DFT results

1. MgMnF4 [Cmmm]: r2SCAN+U shifted to the HSE06 gap RI (long-wavelength limit) 1.44, electronic contribution to the dielectric constant 2.06, n(589 nm) 1.44, birefringence Δn at long wavelengths 0.019, optical anisotropy Δn (589 nm) 0.020, V-number 93; vs observed: MgMnF4 (phase not stated): refractive index 1.42 (at 589 nm, middle principal value)
2. Cs2BiPaO6 [Fm-3m]: r2SCAN shifted to the HSE06 gap RI (long-wavelength limit) 2.26, electronic contribution to the dielectric constant 5.12, n(589 nm) 2.45, energy at which direct absorption first reaches 1 per micrometre 2.54 eV, calculated optical absorption onset relative to Eg 0.35 eV, energy at which direct absorption first reaches 10 per micrometre 2.80 eV
3. SrAg2V4O12 [P4/nbm, #125]: r2SCAN shifted to the HSE06 gap RI (long-wavelength limit) 2.13, electronic contribution to the dielectric constant 4.55, n(589 nm) 2.25, birefringence Δn at long wavelengths 0.077, optical anisotropy Δn (589 nm) 0.099, V-number 11
4. BeS [P63mc]: r2SCAN shifted to the HSE06 gap RI (long-wavelength limit) 2.22, electronic contribution to the dielectric constant 4.93, n(589 nm) 2.28, birefringence Δn at long wavelengths 0.003, optical anisotropy Δn (589 nm) 0.003, V-number 33